Calculated properties

When hexagonal VP (vanadium phosphide) (space group #187) is calculated with PET-OMAD-S (machine-learned potential), the αV/3 (300 K) is 7.385 ppm/K, the thermodynamic Grüneisen parameter γth at 300 K is 1.432, the heat capacity at 300 K under constant pressure is 41.40 J/(mol K) and the entropy at 298.15 K is 35.84 J/(mol K).

We ran DFT (PBEsol) on tetragonal BeMgSe₂ (space group #115) and found that its αV/3 (300 K) is 6.995 ppm/K, its thermodynamic Grüneisen parameter γth at 300 K is 0.751, its heat capacity at 300 K under constant pressure is 87.32 J/(mol K) and its entropy at 298.15 K is 110.72 J/(mol K).